Simulation summary

According to HSE06, Bi3FeO6 in Cmc2_1, #36 has a calculated smallest direct gap of 3.44 eV.

According to HSE06, Ba2UNbO6 in C2/m has a calculated smallest direct gap of 1.04 eV.

According to r2SCAN0, KInS2 in C2/c, #15 has a calculated smallest direct gap of 4.25 eV.

At the HSE06 level, Mn(CO3)(SO4) in P21/m shows a calculated smallest direct gap of 2.20 eV.